At the rev-vdW-DF2 level, NF3 (space group Fd-3) shows a unit cell volume (128 atoms) of 2349 Å³.